* ScTa(PO4)2(SO4) (Cc): DFT-r2SCAN field gradient Vzz (Sc) 4.69 ×10²¹ V/m², field gradient's asymmetry (Sc) 0.19, quadrupole coupling size (Sc) 24.9 MHz, highest NQR line (Sc) 5.32 MHz, field gradient Vzz (Ta) -19.4 ×10²¹ V/m², field gradient's asymmetry (Ta) 0.45
* YS2 (yttrium disulfide) (C2/m, #12): DFT-r2SCAN strongest Raman line 517 cm-1, strongest Raman line percent of area 34, strongest Raman line efficiency 1700 ×10⁻⁹ per cm per sr, total Raman efficiency 5100 ×10⁻⁹ per cm per sr, mean electronic permittivity 6.21
* intermetallic Nb11Ga4 (P2/m, #10): DFT-r2SCAN shear modulus 75 GPa, Young's modulus 196 GPa
* intermetallic Pr3Mg7In4(001) surface (C2/m, #12): r2SCAN+rVV10 surface energy 1.01 J/m²